Simulation summary

Crystal, Symmetry, Case, Method, Remark, Result
PAt3O4, P2/c, -, r²SCAN+rVV10, -, ρ_calc 6.61 g/cm³; E_compound − E_competing phases -66 meV/atom
cristobalite-like germanium(IV) selenide, I-42d, -, r²SCAN+rVV10, -, first moment of the normalized germanium partial phonon density of states 201 1/cm; first moment of the normalized selenium partial phonon density of states 140 1/cm
MnSbSe2I, C2/m, antimony-121 Mössbauer spectra, r²SCAN+rVV10, -, antimony isomer shift referenced to InSb -5.96 mm/s; antimony nuclear quadrupole coupling e²Qq 8.19 mm/s; main component Vzz of the EFG tensor at Sb -18.7 ×10²¹ V/m²; EFG asymmetry parameter η at the Sb site 0.04
intermetallic Nb4FeRu5, C2/m, -, r²SCAN, -, V/N 15.2 Å³ per atom
"tetragonal In(001)/hexagonal TiSe(10-10) junction, lattice match 2", -, -, r²SCAN+rVV10, -, work of separation 0.951 J m-2; shortest interfacial contact distance 2.97 Å; V_CPD 0.153 eV
YbRu3B2, P6/mmm, -, r²SCAN, -, nearest-neighbour Ru–B distance 2.17 Å; first-neighbor distance r(Yb–Yb) 2.98 Å
Ca2CuWO6 (calcium copper tungsten oxide), P21/c, -, HSE06, -, "calculated smallest direct band-gap energy Eg,dir 3.37 eV; calculated band-gap energy (incl. SOC) 2.87 eV"
monoclinic V2O5(001)/rhombohedral GeSb2Te4(0001) junction, -, -, r²SCAN+rVV10, -, work of separation 0.36 J m-2; shortest interfacial contact distance 2.91 Å; dipole potential step across the interface 2.50 eV
intermetallic La4FeSn, Immm, -, r²SCAN, -, La 5d PDOS at EF (states/eV/La atom) 0.90; La 4f PDOS at EF (states/eV/La atom) 0.097; Fe 3d PDOS at EF (states/eV/Fe atom) 0.40; Sn 5s PDOS at EF (states/eV/Sn atom) 0.030; Sn 5p PDOS at EF (states/eV/Sn atom) 0.17
Ac3MnAlS7 (actinium manganese aluminum sulfide), P63, -, r²SCAN, -, E above hull 0.0 meV/atom; cohesive energy 5.27 eV per atom; ρ_calc 5.51 g/cm³; formation energy E_f calculated with spin–orbit coupling (SOC) -2.096 eV per atom
In4Sb3Se, I-42m, -, r²SCAN+rVV10, -, D(EF) with spin-orbit interaction 0.26 per eV per atom
Ruddlesden-Popper Ti2Ca3O7, -, -, r²SCAN+rVV10, -, V/N 11.8 Å³ per atom
intermetallic SrAu2Bi, Fm-3m, -, r²SCAN+rVV10, -, Bader volume averaged over Sr sites 17.2 Å3; Bader volume averaged over Au sites 26.8 Å3; Bader volume averaged over Bi sites 26.8 Å3
intermetallic SrAuGa3, Cmcm, -, r²SCAN, -, real part ε1 of the complex permittivity for 633 nm light -8.8; imaginary part of the relative permittivity at 633 nm 16
Ru4IrPdGe2 (ruthenium iridium palladium germanide), P-4m2, -, PBEsol, -, E_form -0.03 eV per atom
Pt2ZrSe4Te2, Cm, "nanosheet, thickness 1 layer", HSE06+D3(BJ), -, calculated minimum vertical band gap 0.750 eV
intermetallic SrLa8Ir4, C2/m, -, r²SCAN, -, compression modulus 34 GPa
intermetallic Ni9In2Sn, P4/mmm, "Zn substitutional on Ni (site 1 of 4), 1/36 substitution", r²SCAN, -, substitution energy E_sub -0.04 eV
intermetallic Cu2In, R3m, -, LDA (VWN), doubtful, "near-Fermi-level density of states (DOS, window half-width ≈ 0.2 eV) 0.346 states/eV per atom; average vF 8.767 10⁵ m/s"
ordered ZnS0.4Te0.6, I-4m2, "(100) slab, 8.2 Å thick film", r²SCAN+rVV10, -, conduction band minimum below the vacuum level 3.43 eV
bismuth orthoborate, P21/c, "O-site vacancy, Wyckoff 4e, fractional coordinates (0.26, 0.02, 0.36), defect formation energy minimized over allowed chemical potentials", r²SCAN with HSE06 band edges, further charges may be stable, "formation energy (charge +2, Fermi level at VBM) -2.73 eV; formation energy (charge +1, Fermi level at VBM) 0.09 eV; formation energy (charge 0, Fermi level at VBM) 2.73 eV; formation energy (charge -1, Fermi level at VBM) 6.19 eV; formation energy (charge -2, Fermi level at VBM) 9.21 eV"
BiCuO2 (bismuth copper oxide), R-3m, -, r²SCAN, -, Cu quadrupolar coupling magnitude 49.3 MHz; highest-frequency Cu NQR line 24.6 MHz; main component Vzz of the EFG tensor at O 2.07 ×10²¹ V/m²; EFG asymmetry parameter η at the O site 0.00; O quadrupolar coupling magnitude 1.28 MHz; highest-frequency O NQR line 0.384 MHz
K2NaIrCl6 (potassium sodium iridium chloride), I4/m, "neutral K-site vacancy, calculated in a cell of 30 atoms", PBEsol, -, net spin magnetization integrated over the cell 1.001 μ_B; maximum atom-resolved spin moment 0.268 μ_B
intermetallic LiPtIn2, Fm-3m, -, vdW-DF, -, lowest Γ-point phonon frequency excluding acoustic modes (imaginary reported as negative) 90.46 1/cm